Q: What does r²SCAN give for V₂RhIr₃ (Cmmm, no. 65) (remark: metallic, and in good metals electrons carry most of the heat)?
A: The bulk/shear modulus ratio is 1.92, the v_l is 5.75 km s⁻¹, the shear wave velocity is 3.19 km s⁻¹, the mean sound speed is 3.55 km s⁻¹, the Debye temperature is 442 K and the κ_min is 1.2 W/m-K.

Task: estimate the r²SCAN result for CaAu₂ZnAl (I4̄m2, no. 119) (remark: metallic, and in good metals electrons carry most of the heat).
Answer: bulk/shear modulus ratio 6.03, v_l 3.38 km s⁻¹, shear wave velocity 1.25 km s⁻¹, mean sound speed 1.42 km s⁻¹, Debye temperature 155 K and κ_min 0.44 W/m-K

Task: estimate the r²SCAN result for RuIrZnGe (F4̄3m, no. 216) (remark: metallic, and in good metals electrons carry most of the heat).
Answer: bulk/shear modulus ratio 2.45, v_l 5.28 km s⁻¹, shear wave velocity 2.71 km s⁻¹, mean sound speed 3.04 km s⁻¹, Debye temperature 380 K and κ_min 1.1 W/m-K

Task: estimate the r²SCAN result for RbZnBe₃F₉ (P6̄c2, no. 188).
Answer: bulk/shear modulus ratio 2.26, v_l 5.22 km s⁻¹, shear wave velocity 2.76 km s⁻¹, mean sound speed 3.08 km s⁻¹, Debye temperature 387 K and κ_min 1.1 W/m-K

Task: estimate the r²SCAN result for La₄Cu₃O₄Se₄ (I4̄2m, no. 121) (remark: metallic, and in good metals electrons carry most of the heat).
Answer: bulk/shear modulus ratio 1.99, v_l 4.39 km s⁻¹, shear wave velocity 2.41 km s⁻¹, mean sound speed 2.69 km s⁻¹, Debye temperature 299 K and κ_min 0.72 W/m-K

Q: What does r²SCAN+rVV10 give for Te₃Se (C2/m, no. 12) (remark: metallic, and in good metals electrons carry most of the heat)?
A: The bulk/shear modulus ratio is 5.92, the v_l is 3.11 km s⁻¹, the shear wave velocity is 1.15 km s⁻¹, the mean sound speed is 1.31 km s⁻¹, the Debye temperature is 126 K and the κ_min is 0.32 W/m-K.

Q: What does r²SCAN give for SrCoAl₄ (Pmma, no. 51) (remark: metallic, and in good metals electrons carry most of the heat)?
A: The bulk/shear modulus ratio is 1.27, the v_l is 5.89 km s⁻¹, the shear wave velocity is 3.65 km s⁻¹, the mean sound speed is 4.02 km s⁻¹, the Debye temperature is 450 K and the κ_min is 1.0 W/m-K.

Task: estimate the r²SCAN+rVV10 result for BaBi₂Se₄ (Cmcm, no. 63).
Answer: bulk/shear modulus ratio 2.47, v_l 3.43 km s⁻¹, shear wave velocity 1.76 km s⁻¹, mean sound speed 1.97 km s⁻¹, Debye temperature 188 K and κ_min 0.40 W/m-K

Q: What does r²SCAN+rVV10 give for CsP₅ (Pmc2₁, no. 26)?
A: The bulk/shear modulus ratio is 1.50, the v_l is 4.01 km s⁻¹, the shear wave velocity is 2.38 km s⁻¹, the mean sound speed is 2.64 km s⁻¹, the Debye temperature is 262 K and the κ_min is 0.55 W/m-K.

Task: estimate the r²SCAN result for Ca₂MgCu₆ (P3̄m1, no. 164) (remark: metallic, and in good metals electrons carry most of the heat).
Answer: bulk/shear modulus ratio 6.15, v_l 3.90 km s⁻¹, shear wave velocity 1.42 km s⁻¹, mean sound speed 1.62 km s⁻¹, Debye temperature 187 K and κ_min 0.56 W/m-K

Task: estimate the r²SCAN+rVV10 result for YAlSe3 (Cmc21).
Answer: bulk/shear modulus ratio 2.08, v_l 3.46 km s⁻¹, shear wave velocity 1.87 km s⁻¹, mean sound speed 2.09 km s⁻¹, Debye temperature 207 K and κ_min 0.44 W/m-K

Q: What does r²SCAN give for Ca₂AgAu₃Zn₄ (P4̄m2, no. 115) (remark: metallic, and in good metals electrons carry most of the heat)?
A: The bulk/shear modulus ratio is 4.93, the v_l is 3.35 km s⁻¹, the shear wave velocity is 1.34 km s⁻¹, the mean sound speed is 1.52 km s⁻¹, the Debye temperature is 167 K and the κ_min is 0.46 W/m-K.